Simulation summary

We ran r2SCAN+rVV10 on indium bismuthide (102) (P4/nmm)/yttrium scandate (110) (Pnma) (remark: this method failed a lab check: work of separation) and found that its work of separation is 0.65 J/m². When Fm-3m HfB12(100) on P4/nmm ZrS(001) is calculated with r2SCAN+rVV10, the work of separation is 2.08 J/m², the shortest distance across is 2.04 Å and the contact potential is 1.27 eV. When SrPd2(110) (Fd-3m)/silicon carbide (110) (F-43m) is calculated with r2SCAN+rVV10 (remark: this method failed a lab check: work of separation), the work of separation is 2.77 J/m². We ran r2SCAN+rVV10 on zinc orthostannate (001) (Imma) [spinel (100)]/Ba2ZnSb2(110) (Ibam) and found that its work of separation is 1.28 J/m² and its shortest distance across is 2.48 Å. We ran r2SCAN+rVV10 on KHoS2(0001) (R-3m)/molybdenum ditelluride (0001) (P63/mmc) and found that its work of separation is 0.212 J/m², its shortest distance across is 3.46 Å and its interface dipole is -1.86 eV. When Ti3AlN(100) (Pm-3m)/RbErS2(0001) (R-3m), lattice match 2 is calculated with r2SCAN+rVV10 (remark: this method failed a lab check: work of separation), the work of separation is 0.281 J/m². When ditungsten carbide (101) (Pbcn)/diyttrium carbide (0001) (R-3m) is calculated with r2SCAN+rVV10, the work of separation is 3.33 J/m², the shortest distance across is 2.23 Å and the contact potential is 0.25 eV. We ran r2SCAN+rVV10 on Pt3Sn(111) on a zircon-type hafnium silicate (100) substrate (remark: this method failed a lab check: a work of adhesion's change between two substrates) and found that its work of separation is 0.78 J/m², its work of adhesion (at most twice the metal's surface energy) is 0.78 J/m² and its contact angle is 123 degrees. When Ta(110) on Sr-ended SrZrO3(101) (orthorhombic perovskite structure) is calculated with r2SCAN+rVV10 (remark: this method failed a lab check: a work of adhesion's change between two substrates), the work of separation is 1.43 J/m², the work of adhesion (at most twice the metal's surface energy) is 1.43 J/m² and the contact angle is 120 degrees. We ran r2SCAN+rVV10 on tin(101) (I41/amd)/silver(100) (Fm-3m), lattice match 4 and found that its work of separation is 1.49 J/m², its shortest distance across is 2.69 Å and its contact potential is 0.136 eV. When scandium oxide (100) (Ia-3)/indium niobate (010) (P2/c) is calculated with r2SCAN+rVV10, the work of separation is 1.42 J/m², the shortest distance across is 2.07 Å and the interface dipole is 0.07 eV. We ran r2SCAN+rVV10 on palladium(100) (Fm-3m)/Ti2AlN(10-10) (P63/mmc) and found that its work of separation is 3.56 J/m², its shortest distance across is 2.25 Å and its contact potential is 1.15 eV. We ran r2SCAN+rVV10 on calcium hexafluoroplatinate (01-12) (R-3)/gallium nitride (11-20) (P63mc) and found that its work of separation is 0.870 J/m², its shortest distance across is 2.11 Å and its interface dipole is 0.508 eV. When silicon ditelluride (0001) (P-3m1)/platinum disulfide (0001) (P-3m1) is calculated with r2SCAN+rVV10 (remark: this method failed a lab check: work of separation), the work of separation is 0.294 J/m². We ran r2SCAN+rVV10 on P-31m CaSb2O6(10-11) on R-3m KTbS2(0001) and found that its work of separation is 0.335 J/m², its shortest distance across is 2.69 Å and its interface dipole is 2.39 eV. When ZrRh3(110) (Pm-3m)/beryllium telluride (110) (F-43m) is calculated with r2SCAN+rVV10 (remark: this method failed a lab check: work of separation), the work of separation is 2.56 J/m². We ran r2SCAN+rVV10 on rubidium chloride (100) (Fm-3m)/silver thiophosphate (100) (Pmn21) and found that its work of separation is 0.328 J/m², its shortest distance across is 2.54 Å and its interface dipole is -1.08 eV. When tungsten mononitride (10-10) (P-6m2)/indium monoselenide (0001) (P63/mmc) is calculated with r2SCAN+rVV10 (remark: this method failed a lab check: work of separation), the work of separation is 0.336 J/m². When zinc germanium arsenide (110) (I-42d)/selenium(10-10) (P3121) is calculated with r2SCAN+rVV10, the work of separation is 0.44 J/m², the shortest distance across is 2.42 Å and the interface dipole is 0.10 eV. We ran r2SCAN+rVV10 on NdZn(110) (Pm-3m)/barium hexafluorosilicate (11-20) (R-3m) (remark: this method failed a lab check: work of separation) and found that its work of separation is 0.49 J/m². We ran r2SCAN+rVV10 on SrSi6N8(100) (Imm2)/barium hexafluoronickelate(IV) (11-20) (R-3m) and found that its work of separation is 2.75 J/m², its shortest distance across is 1.59 Å and its interface dipole is -0.636 eV. We ran r2SCAN+rVV10 on silver(001) on a Mn5Si3-type pentatitanium trisilicide (10−10) substrate and found that its work of separation is 2.41 J/m², its work of adhesion (at most twice the metal's surface energy) is 2.41 J/m², its contact angle is 31 degrees and its spacing is 1.94 Å. We ran r2SCAN+rVV10 on sodium chloride (110) (Fm-3m)/Ga2AsP(112) (P-4m2) [zincblende (110)], lattice match 3 and found that its work of separation is 0.700 J/m², its shortest distance across is 2.54 Å and its interface dipole is -1.53 eV. We ran r2SCAN+rVV10 on Pnma MgB4(100) on P21/c Ba2Bi2O5(10-1) and found that its work of separation is 1.28 J/m², its shortest distance across is 1.36 Å and its interface dipole is 1.98 eV.